Calculated properties

Compound, Symmetry, Theory, Remark, Net moment [μB/formula unit]
UAuSn, P63mc, DFT (r2SCAN), -, 0.00
NaAlSiO4, #62, DFT (r2SCAN), -, 0.00
Gd3Rh2In4, #189, DFT (r2SCAN), -, 0.00
ScInS2, #194, DFT (r2SCAN), -, 0.00
MgNdNi2P2, #164, DFT (r2SCAN), doubtful: it relaxed to a cell whose proportions differ from the given one's by over 8%; another spin order may be lower, 3.06
L12 Fe3Pd, #221, revPBE, -, 8.58
BiFeO3, #167, DFT (PBEsol), doubtful: two programs disagree under PBEsol; other calculations of this phase find no net moment, 2.99
ZrMoTeSeS2, P-3m1, rev-vdW-DF2, -, 0.00
Bi2Sn2S5, #164, vdW-DF-cx, -, 0.00
CoAg2SnTe4, #121, hybrid DFT (HSE06), not the ground state, 3.00
Nb2N3, Fddd, DFT (r2SCAN), -, 0.00
BaCu3O4, Cmmm, hybrid DFT (HSE06), doubtful; other calculations of this phase find no net moment, 1.00